DFT (r2SCAN) run on SiTeS [P-1, no. 2] finished: unit cell volume (Z = 2) = 195.8 Å³
HSEsol run on AgMg5 [I4/mcm] finished: unit cell volume = 536.1 Å³, number of formula units Z = 4
r2SCANh run on TiO2 [I-42d] finished: unit cell volume = 562.7 Å³, number of atoms in the cell = 36
DFT (r2SCAN) run on AlMg2Y2LiB12 [Pmc21, no. 26] finished: unit cell volume = 356.8 Å³, number of atoms in the cell = 36
DFT (r2SCAN) run on Al (aluminum) [I41/amd, no. 141] finished: unit cell volume = 74.84 Å³, number of atoms in the cell = 4
DFT-PBEsol run on Ag2GeS3 [P21/c, no. 14] finished: unit cell volume (Z = 4) = 524.4 Å³
hybrid DFT (HSE06) run on Hf3Au3Zn3Al2Ga [P-1] finished: unit cell volume = 412.7 Å³, number of atoms in the cell = 24
DFT (r2SCAN) run on Cu3VSe4 [Pmn21] finished: unit cell volume (Z = 2) = 340.8 Å³